DFT results

With HSE06 hybrid DFT, we obtain for a random substitutional alloy of BaSrSiO$_{4}$ (Pnma, no. 62) (remark: The cell didn't keep the structure that is given, since the atoms of one kind of site moved 0.28 Å together, so its values are those of a distorted form) a calculated band gap with spin-orbit coupling of 6.33 eV.
With r2SCAN meta-GGA, we obtain for AuV$_{6}$As (Pm-3, no. 200) a calculated band gap with spin-orbit coupling of 0.00 eV.
With HSE06 hybrid DFT, we obtain for Au$_{3}$Ba$_{6}$IBr$_{2}$ (C2/m, no. 12) a calculated band gap with spin-orbit coupling of 0.27 eV.
With r2SCAN meta-GGA, we obtain for Mg8PtIn2 (Immm) a calculated band gap with spin-orbit coupling of 0.00 eV.
With r²SCAN+rVV10, we obtain for Cd$_{5}$HgCl$_{12}$ (C2/m, no. 12) a calculated band gap with spin-orbit coupling of 3.39 eV.
Calculations on Tl$_{2}$SeF (P4/nmm, no. 129) with HSE06 hybrid DFT yield a calculated band gap with spin-orbit coupling of 0.00 eV.
Calculations on RbLiTlSe2 (C2/m) with HSE06 hybrid DFT yield a calculated band gap with spin-orbit coupling of 0.00 eV.
With HSE06 hybrid DFT, we obtain for a random alloy of Y0.667In5.333WO12 (R-3) a calculated band gap with spin-orbit coupling of 3.80 eV, a calculated gap bowing of 0.41 eV and a bowing with spin-orbit coupling of 0.20 eV.
Calculations on Al$_{3}$ZnAc (I4mm, no. 107) with r2SCAN meta-GGA yield a calculated band gap with spin-orbit coupling of 0.00 eV.
With r2SCAN meta-GGA, we obtain for Rh$_{3}$NiCa$_{2}$Sb$_{4}$ (P-4m2, no. 115) a calculated band gap with spin-orbit coupling of 0.00 eV.
With r2SCAN meta-GGA, we obtain for Ir$_{3}$Rh$_{12}$Co (P4/mmm, no. 123) a calculated band gap with spin-orbit coupling of 0.00 eV.
With HSE06 hybrid DFT, we obtain for BiAu$_{7}$Ba$_{2}$ (P-4m2, no. 115) a calculated band gap with spin-orbit coupling of 0.00 eV.
Calculations on Th$_{3}$CeBa$_{4}$As$_{8}$ (R-3m, no. 166) with r²SCAN+rVV10 yield a calculated band gap with spin-orbit coupling of 0.49 eV.
Calculations on Ba$_{2}$Ge$_{2}$Bi (Cmmm, no. 65) with r²SCAN+rVV10 yield a calculated band gap with spin-orbit coupling of 0.00 eV.
With HSE06 hybrid DFT, we obtain for AgSbSeS (P4/mmm, no. 123) a calculated band gap with spin-orbit coupling of 0.00 eV.
Calculations on InZnP (R-3m, no. 166) with HSE06 hybrid DFT yield a calculated band gap with spin-orbit coupling of 0.00 eV.
Calculations on a random substitutional alloy of Ag$_{x}$Cu$_{1-x}$InSe$_{2}$ (x = 0.875) (I-42d, no. 122) with HSE06 hybrid DFT yield a calculated band gap with spin-orbit coupling of 0.85 eV and a calculated gap bowing of 0.18 eV.
With HSE06 hybrid DFT, we obtain for Sn$_{5}$S$_{6}$ (C2/m, no. 12) a calculated band gap with spin-orbit coupling of 0.00 eV.
Calculations on Hf$_{6}$P$_{2}$S (C2/m, no. 12) with r2SCAN meta-GGA yield a calculated band gap with spin-orbit coupling of 0.00 eV.
With HSE06 hybrid DFT, we obtain for Sn$_{3}$CaS$_{4}$ (Cmmm, no. 65) a calculated band gap with spin-orbit coupling of 0.00 eV.
With r2SCAN meta-GGA, we obtain for NiTh$_{2}$B$_{10}$ (Pbam, no. 55) a calculated band gap with spin-orbit coupling of 0.00 eV.
With r2SCAN meta-GGA, we obtain for Al$_{9}$Ir$_{2}$Sr (I4$_{1}$/amd, no. 141) a calculated band gap with spin-orbit coupling of 0.00 eV.
With HSE06 hybrid DFT, we obtain for a random substitutional alloy of LuV$_{x}$P$_{1-x}$O$_{4}$ (x = 0.25) (I4$_{1}$/amd, no. 141) a calculated band gap with spin-orbit coupling of 5.01 eV.
Calculations on PtPdMgY (F-43m, no. 216) with r2SCAN meta-GGA yield a calculated band gap with spin-orbit coupling of 0.00 eV.
Calculations on ScPdSn (P-62c) with r2SCAN meta-GGA yield a calculated band gap with spin-orbit coupling of 0.00 eV.
Calculations on SnAuCu (I4/mmm, no. 139) with r2SCAN meta-GGA yield a calculated band gap with spin-orbit coupling of 0.00 eV.
With r2SCAN meta-GGA, we obtain for AuPtNaO$_{4}$ (Imma, no. 74) a calculated band gap with spin-orbit coupling of 0.00 eV.
Calculations on Sc$_{2}$SbS (R-3m, no. 166) with r2SCAN meta-GGA yield a calculated band gap with spin-orbit coupling of 0.00 eV.
Calculations on Cu2PdTe6 (P-31m) with HSE06 hybrid DFT yield a calculated band gap with spin-orbit coupling of 0.00 eV.
Calculations on PtPdCuSe$_{4}$ (Imma, no. 74) with HSE06 hybrid DFT yield a calculated band gap with spin-orbit coupling of 0.00 eV.
With r2SCAN meta-GGA, we obtain for Ga$_{2}$Pt$_{9}$Nb (P4/mmm, no. 123) a calculated band gap with spin-orbit coupling of 0.00 eV.
With HSE06 hybrid DFT, we obtain for BiSn$_{2}$Sb (R-3m, no. 166) a calculated band gap with spin-orbit coupling of 0.00 eV.